Calculated properties

Calculations on v<sub>Al</sub> in La<sub>3</sub>MgAlS<sub>7</sub> (P6<sub>3</sub>) with r2SCAN with HSE06 band edges (remark: further charges may be stable) yield a transition level above valence band (-1/-3) of 1.61 eV and a transition level below conduction band (-1/-3) of 1.76 eV.

Calculations on Ho replacing Ag in AgGaSiS4 (I-4, No. 82) with HSE06 (remark: 4f levels left out) yield a transition level above valence band (+2/0) of 2.20 eV, a transition level below conduction band (+2/0) of 1.36 eV, a transition level above valence band (0/-2) of 3.28 eV and a transition level below conduction band (0/-2) of 0.27 eV.

Calculations on F on S's site in BiCu3S3 (P212121) (site 4a at 0.09 0.81 0.43) with HSE06 yield a transition level above valence band (+1/-1) of 1.03 eV and a transition level below conduction band (+1/-1) of 0.68 eV.

With r2SCAN+rVV10 with HSE06 band edges, we obtain for N vacancy in PtN2S2 (C2/m) a transition level above valence band (+1/0) of 0.15 eV, a transition level below conduction band (+1/0) of 2.52 eV, a transition level above valence band (0/-2) of 2.53 eV and a transition level below conduction band (0/-2) of 0.14 eV.

With HSE06, we obtain for O<sub>P</sub>–v<sub>P</sub> in cubic gallium monophosphide (remark: the host may rearrange around O_P–v_P(+2); the host may rearrange around O_P–v_P(0); O_P–v_P can rearrange into a lower defect) a transition level above valence band (+2/0) of 0.68 eV and a transition level below conduction band (+2/0) of 1.55 eV.

Calculations on N vacancy in C10H12CdN4O4 (P-1) (site 2i at 0.23 0.12 0.24) with DD-RSH-CAM yield a transition level above valence band (+1/0) of 1.46 eV, a transition level below conduction band (+1/0) of 5.29 eV, a transition level above valence band (0/-1) of 3.76 eV and a transition level below conduction band (0/-1) of 3.00 eV.

With DD-RSH-CAM, we obtain for v<sub>Sb</sub> in wurtzite indium monoantimonide a transition level above valence band (+1/0) of 0.45 eV and a transition level below conduction band (+1/0) of 0.00 eV.

With r2SCAN with HSE06 band edges, we obtain for Mo<sub>V</sub> in LaV<sub>3</sub>O<sub>9</sub> (P2<sub>1</sub>/m) (Wyckoff 4f, x = 0.44, y = 0.57, z = 0.3) a transition level above valence band (+1/0) of 3.22 eV and a transition level below conduction band (+1/0) of 0.99 eV.

Calculations on Cl<sub>O</sub> in a-Ga<sub>40</sub>O<sub>60</sub> (avg. over sites) with HSE06 (remark: this method failed its lab check; a learned potential made the glass; only 3 of 6 sites gave a value; often metastable) yield a transition level above valence band (+1/0) of 4.13 eV and a transition level below conduction band (+1/0) of -0.35 eV.

Calculations on N<sub>O</sub> in Ba<sub>2</sub>MgSi<sub>2</sub>O<sub>7</sub> (dibarium magnesium disilicate) (P-42<sub>1</sub>m) (Wyckoff 2c, x = 0, y = 0.5, z = 0.86) with r2SCAN with HSE06 band edges yield a transition level above valence band (+1/0) of 1.10 eV, a transition level below conduction band (+1/0) of 5.17 eV, a transition level above valence band (0/-1) of 2.63 eV and a transition level below conduction band (0/-1) of 3.64 eV.

With r2SCAN with HSE06 band edges, we obtain for Ti<sub>i</sub> in BaTi<sub>4</sub>O<sub>9</sub> (BT4) (Pmmn) (remark: further charges may be stable) a transition level above valence band (+1/0) of 3.82 eV and a transition level below conduction band (+1/0) of 0.61 eV.

Calculations on Cl on O's site in scheelite LuNbO4 (I41/a) with HSE06 yield a transition level above valence band (+1/0) of 3.93 eV, a transition level below conduction band (+1/0) of 1.43 eV, a transition level above valence band (0/-1) of 4.27 eV and a transition level below conduction band (0/-1) of 1.08 eV.

With r2SCAN+rVV10 with HSE06 band edges, we obtain for K on Ba's site in BaPtCl6 (C2/c) (remark: further charges may be stable) a transition level above valence band (0/-1) of 0.97 eV and a transition level below conduction band (0/-1) of 2.13 eV.

Calculations on F<sub>i</sub> in Ag<sub>2</sub>PO<sub>3</sub>F (silver fluorophosphate) (C2/c) with HSE06 (remark: further charges may be stable) yield a transition level above valence band (0/-1) of 0.79 eV and a transition level below conduction band (0/-1) of 1.89 eV.

Calculations on v<sub>Mg</sub> in MgBe<sub>2</sub>Te<sub>3</sub> (Cc) with r2SCAN+rVV10 with HSE06 band edges (remark: further charges may be stable) yield a transition level above valence band (-1/-2) of 1.28 eV and a transition level below conduction band (-1/-2) of 1.48 eV.

With r2SCAN+rVV10 with HSE06 band edges, we obtain for Te<sub>i</sub> in ordered MgTe<sub>0.5</sub>Se<sub>0.5</sub> (Cm) a transition level above valence band (+2/0) of 0.79 eV and a transition level below conduction band (+2/0) of 2.22 eV.